Calculated properties

We ran r²SCAN on Mg3Rh2Ag [Cmmm] and found that its energy above the hull (EAH) is 0.0 meV per atom, its cohesive energy Ec is 3.58 eV per atom, its DOS(EF) is 0.19 per eV per atom, its band-structure Sommerfeld coefficient γ_band is 2.70 mJ/(mol K²) and its D_calc is 6.87 g/cm3.
We ran r²SCAN on Ti2IrPt [Cmmm] and found that its energy above the hull (EAH) is 40 meV per atom, its cohesive energy Ec is 6.48 eV per atom, its DOS(EF) is 0.70 per eV per atom, its band-structure Sommerfeld coefficient γ_band is 6.60 mJ/(mol K²), its D_calc is 13.27 g/cm3 and its formation enthalpy with spin-orbit coupling is -0.933 eV per atom.
When Ca2Ag2Sn [C2/c] is calculated with r²SCAN, the energy above the hull (EAH) is 7 meV per atom, the cohesive energy Ec is 3.12 eV per atom, the DOS(EF) is 0.24 per eV per atom, the band-structure Sommerfeld coefficient γ_band is 2.80 mJ/(mol K²), the D_calc is 5.57 g/cm3 and the formation enthalpy with spin-orbit coupling is -0.487 eV per atom.
We ran r²SCAN on Mn5Fe2 [C2/c] and found that its energy above the hull (EAH) is 81 meV per atom, its cohesive energy Ec is 3.56 eV per atom, its DOS(EF) is 0.54 per eV per atom, its band-structure Sommerfeld coefficient γ_band is 8.96 mJ/(mol K²) and its D_calc is 6.88 g/cm3.
We ran r²SCAN on Mg2IrAu [P4/mmm] and found that its energy above the hull (EAH) is 0.0 meV per atom, its cohesive energy Ec is 4.00 eV per atom, its DOS(EF) is 0.21 per eV per atom, its band-structure Sommerfeld coefficient γ_band is 1.96 mJ/(mol K²), its D_calc is 11.45 g/cm3 and its formation enthalpy with spin-orbit coupling is -0.501 eV per atom.
When Zr3AuO [Cmcm] is calculated with r²SCAN, the energy above the hull (EAH) is 0.0 meV per atom, the cohesive energy Ec is 6.12 eV per atom, the DOS(EF) is 0.65 per eV per atom, the band-structure Sommerfeld coefficient γ_band is 7.60 mJ/(mol K²), the D_calc is 9.24 g/cm3 and the formation enthalpy with spin-orbit coupling is -1.475 eV per atom.
We ran r²SCAN on SrCuAg [I-4m2] and found that its energy above the hull (EAH) is 64 meV per atom, its cohesive energy Ec is 2.99 eV per atom, its DOS(EF) is 0.40 per eV per atom, its band-structure Sommerfeld coefficient γ_band is 2.82 mJ/(mol K²) and its D_calc is 5.81 g/cm3.
When Y2Ni3GaSi4 [P-4m2] is calculated with r²SCAN, the energy above the hull (EAH) is 8 meV per atom, the cohesive energy Ec is 5.16 eV per atom, the DOS(EF) is 0.30 per eV per atom, the band-structure Sommerfeld coefficient γ_band is 7.2 mJ/(mol K²) and the D_calc is 5.86 g/cm3.
When ScNbNi4Al2 [P4/mmm] is calculated with r²SCAN, the energy above the hull (EAH) is 0.0 meV per atom, the cohesive energy Ec is 5.09 eV per atom, the DOS(EF) is 0.68 per eV per atom, the band-structure Sommerfeld coefficient γ_band is 12.72 mJ/(mol K²) and the D_calc is 6.60 g/cm3.
When Cu14AgGa [Amm2] is calculated with r²SCAN, the energy above the hull (EAH) is 44 meV per atom, the cohesive energy Ec is 3.75 eV per atom, the DOS(EF) is 0.29 per eV per atom, the band-structure Sommerfeld coefficient γ_band is 10.7 mJ/(mol K²) and the D_calc is 9.21 g/cm3.
We ran r²SCAN on Tb4Co2C3 [P2/m] and found that its energy above the hull (EAH) is 0.0 meV per atom, its DOS(EF) is 0.37 per eV per atom, its band-structure Sommerfeld coefficient γ_band is 7.74 mJ/(mol K²), its D_calc is 8.15 g/cm3 and its net magnetic moment excluding 4f moments is 0.15 μB per formula unit.
When Ti5Nb2Rh [Fmm2] is calculated with r²SCAN, the energy above the hull (EAH) is 92 meV per atom, the cohesive energy Ec is 5.37 eV per atom, the DOS(EF) is 1.30 per eV per atom, the band-structure Sommerfeld coefficient γ_band is 24.56 mJ/(mol K²) and the D_calc is 6.63 g/cm3.
When hexagonal close-packed Ti is calculated with r²SCAN, the energy above the hull (EAH) is 22 meV per atom, the cohesive energy Ec is 4.67 eV per atom, the DOS(EF) is 0.81 per eV per atom, the band-structure Sommerfeld coefficient γ_band is 1.91 mJ/(mol K²) and the D_calc is 4.59 g/cm3. In the lab, Ti (P63/mmc) shows a cohesive energy of 4.86 eV per atom (0 K), a Sommerfeld coefficient of 3.32 mJ/(mol K²) (normal state, critically selected value, low-temperature calorimetry) and a density of 4.51 g/cm³ (hex).
We ran r²SCAN on Sr4Au2In5 [P2/m] and found that its energy above the hull (EAH) is 115 meV per atom, its cohesive energy Ec is 2.94 eV per atom, its DOS(EF) is 0.48 per eV per atom, its band-structure Sommerfeld coefficient γ_band is 12.4 mJ/(mol K²), its D_calc is 6.72 g/cm3 and its formation enthalpy with spin-orbit coupling is -0.579 eV per atom.
We ran r2SCAN+rVV10 on Rb2PaNpTe4 [P2/m] and found that its energy above the hull (EAH) is 10 meV per atom, its cohesive energy Ec is 4.21 eV per atom, its DOS(EF) is 0.27 per eV per atom, its band-structure Sommerfeld coefficient γ_band is 5.12 mJ/(mol K²), its D_calc is 6.28 g/cm3 and its formation enthalpy with spin-orbit coupling is -1.247 eV per atom.
When Fe6NiPd5 [Immm] is calculated with r²SCAN, the energy above the hull (EAH) is 21 meV per atom, the cohesive energy Ec is 4.53 eV per atom, the DOS(EF) is 0.59 per eV per atom, the band-structure Sommerfeld coefficient γ_band is 16.7 mJ/(mol K²) and the D_calc is 9.65 g/cm3.